First-principles data

With G0W0 from r2SCAN, we obtain for Zn<sub>2</sub>TeSe (P-4m2, tetragonal) a G₀W₀ onset energy for fast impact ionization by hot electrons of 7.18 eV, a calculated G0W0 quasiparticle gap used in the ionisation rate calculation of 2.29 eV, an onset energy of fast impact ionization for holes (G0W0) of 11.0 eV and a one-shot GW lifetime of electrons 15 eV above the bottom of the conduction band of 0.63 fs. Measurements on ZnSe0.5Te0.5 (alloy, F-43m) find a band gap of 2.12 eV.